With r2SCAN, we obtain for MgGa4Sn in P-1 a unit cell volume (12 atoms) of 252.8 Å³ and a volume per atom of 21.07 Å³. With MACE-MPA-0 (machine-learned potential), we obtain for La2NiTiO6 in P4/mmm, #123 a unit cell volume (Z = 1) of 121.7 Å³. Calculations on SnGe3Si2Sb8 in Pm, #6 with PBEsol yield a volume of the unit cell of 409.4 Å³, a number of formula units Z of 1 and a volume per atom of 29.24 Å³. With PBEsol, we obtain for RuTaCN in Amm2 a conventional cell volume of 165.4 Å³, a number of atoms in the cell of 16 and a volume per atom of 10.34 Å³. Calculations on MnRh2 in C2/m, #12 with r2SCAN (remark: not the ground state) yield a cell volume V (Z = 4) of 166.3 Å³ and a volume per atom of 13.86 Å³. Calculations on Sn2GeSe3 in P-3m1, #164 with PBE yield a conventional cell volume (6 atoms) of 157.8 Å³. Calculations on Sc4N2Se3 in C2/m, #12 with SevenNet-0 (machine-learned potential) yield a unit cell volume (Z = 2) of 346.6 Å³. With PBEsol, we obtain for Ba2F3Cl in R3m, #160 a unit cell volume (hexagonal axes, 18 atoms) of 422.6 Å³ and a volume per atom of 23.48 Å³. Calculations on bcc Au with r2SCAN yield a unit cell volume (2 atoms) of 35.24 Å³ and a volume per atom of 17.62 Å³. With rev-vdW-DF2, we obtain for In3Ga2AlN6 in Cm, #8 a unit cell volume of 328.0 Å³ and a number of atoms in the cell of 24. Calculations on Mg3Zn2O5 in C2/m with r2SCAN yield a volume of the conventional unit cell of 189.3 Å³, a number of formula units Z of 2 and a volume per atom of 9.466 Å³. Calculations on MgZn2Hg3Se4Te2 in Cm, #8 with SevenNet-l3i5 (machine-learned potential) yield a volume of the conventional unit cell (24 atoms) of 712.0 Å³.